DFT results

When Ca2Rh3Ni in R-3m, no. 166 (uniaxial [1-100] strain of -2%) is calculated with r²SCAN, the mean transverse strain is 0.672 %. We ran PBEsol on Y4Rh2Co2BC in I4/mmm, no. 139 (uniaxial [001] strain of -1%) and found that its mean transverse strain is 0.231 %. We ran r²SCAN on ordered AgCl0.75Br0.25 in I-42m, no. 121 (uniaxial [001] strain of -1.5%) and found that its mean transverse strain is 0.725 %. When CaIn2PbBr6 in R3 (+1.5% uniaxial strain along [0001]) is calculated with r²SCAN, the mean transverse strain is -0.449 %. We ran r²SCAN on Rh5Cd in P4/mmm, no. 123 (uniaxial [110] strain of +2.4%) and found that its mean transverse strain is -0.733 %. We ran HSE06 on 3R-AgAlO2 (uniaxial [1-100] strain of -0.8%) and found that its mean transverse strain is 0.148 %. When Ge2SiC in P-4m2, no. 115 (uniaxial [110] strain of +2.25%) is calculated with r²SCAN, the mean transverse strain is -0.516 %.